Calculated properties

Compound & Symmetry & Theory & Remark & Result \\
\hline
Na$_3$Li$_3$Al$_2$F$_{12}$ & #230 & PBE0 & - & total spin moment per formula unit 0.00 μB \\
K$_4$CrO$_4$ & #2 & r2SCAN+U & - & total magnetic moment 2.00 μB per formula unit \\
Ce$_3$Ga & #221 & GGA-PBEsol & doubtful & net moment per formula unit 0.87 μB \\
Rb$_2$NbVO$_6$ & #11 & r²SCAN & - & magnetic moment 0.00 μB/formula unit \\
Ba$_3$Ru$_2$MnO$_9$ & #194 & r²SCAN & - & net moment 0.00 μB/formula unit \\
Rb$_2$NiPdF$_6$ & #123 & r2SCAN+U & - & total spin moment 0.00 μB per formula unit \\
EuHfSbO$_6$ & #149 & r²SCAN & the magnetic order is undecided & total magnetic moment per formula unit 6.00 μB \\
In$_{18}$WN$_{20}$ & #11 & r²SCAN & - & magnetic moment 0.00 μB/formula unit \\
CoPtGa$_3$ & #156 & r²SCAN & - & total magnetic moment 0.00 μB/formula unit \\
Lu$_2$RhIn$_8$ & #123 & r²SCAN & - & net magnetic moment 0.00 μB per formula unit \\
TiVNi$_2$Si$_4$ & #123 & optB86b-vdW & another spin order may be lower & total magnetic moment 0.70 μB per formula unit \\
Ca3Mg3Pd2Pt & P-62m & r²SCAN & - & total magnetic moment per formula unit 0.00 μB \\
Fe3PdN & Pm-3m & r²SCAN & - & magnetic moment 8.80 μB per formula unit \\
MgHfZn$_2$ & #139 & GGA-PBEsol & - & magnetic moment per formula unit 0.00 μB \\
Ti$_6$In$_2$N & #164 & r²SCAN & - & net magnetic moment 0.00 μB per formula unit \\
BaAg$_3$Al$_5$ & #63 & r²SCAN & - & total magnetic moment 0.00 μB per formula unit \\